DFT results

evGW0 gives Ba2CdAs2 (space group Cmc21) a calculated energy band gap of 1.18 eV.